Calculated properties

SrBiCuOSe2 [P21/m], conduction electrons; HSE06 + SOC; thermoelectric power (TEP) at 900 K with doping of 1e+18 per cubic centimetre: -636 μV K⁻¹; thermoelectric power (TEP) at 900 K with doping of 1e+19 per cubic centimetre: -440 μV K⁻¹; thermoelectric power (TEP) at 900 K with doping of 1e+20 per cubic centimetre: -241 μV K⁻¹; thermoelectric power (TEP) at 900 K with doping of 1e+21 per cubic centimetre: -52 μV K⁻¹